Calculated properties

formula, symmetry, functional, phonon free energy Fph(50 K) [meV per atom], phonon free energy Fph(100 K) [meV per atom], phonon free energy Fph(200 K) [meV per atom], phonon free energy Fph(298 K) [meV per atom], phonon free energy Fph(600 K) [meV per atom], phonon free energy Fph(1000 K) [meV per atom]
IrLiNa2O4, P2/m, r2SCAN, 64, 63, 55, 39, -45, -213
IrPtSrO6, P312, r2SCAN, 67, 65, 55, 38, -51, -224
FrNiCoF6, Imma, r2SCAN+U, 46, 42, 25, 0.0, -118, -332
wurtz-stannite CdCu2SiSe4, -, r2SCAN, 29, 24, 2, -31, -175, -426
ordered Hg0.25Cd0.75Te, P-43m, r2SCAN+rVV10, 15, 6, -28, -73, -258, -562
InScAg2O4, P-3m1, r2SCAN, 55, 52, 39, 17, -87, -282
PbCs, I41/acd, r2SCAN, 5, -10, -56, -115, -340, -699
copper selenophosphate (Cu3PSe4), Pmn21, r2SCAN, 30, 25, 4, -28, -169, -415
NdFeO3, Pnma, r2SCAN+U, 59, 58, 48, 31, -61, -238
germanium antimonide (GeSb), C2/m, r2SCAN+rVV10, 26, 20, -4, -39, -189, -449
CdPb2O2Br2, C2/m, r2SCAN+rVV10, 30, 24, -1, -37, -188, -448
BaV2O2F8, P-1, r2SCAN+rVV10, 61, 59, 47, 26, -73, -261
hafnium sulfate (Hf(SO4)2), Pnma, r2SCAN, 98, 96, 88, 74, 1, -146